Computed values

Ba₂NaO in I4/mcm
functional: PET-MAD, harmonic, at constant volume, on a structure that the potential relaxed and DFT didn't
harmonic heat capacity at 298 K by a learned potential: 94.8 J/(mol K)

RbPt2Te3 in R-3m, element: Rb
functional: a learned potential, harmonic, at constant volume, on a structure that the potential relaxed and DFT didn't
harmonic heat capacity at 298 K by a learned potential: 144.6 J/(mol K)